Q: What does GAM give for orthorhombic CsNO2 (cesium nitrite) (No. 44)?
A: The unit cell volume is 206.8 Å³ and the number of formula units Z is 2.

Q: What does HSE06+D3 give for Cd3As2S8 (P-4n2)?
A: The unit cell volume (Z = 2) is 641.9 Å³ and the volume per atom is 24.69 Å³.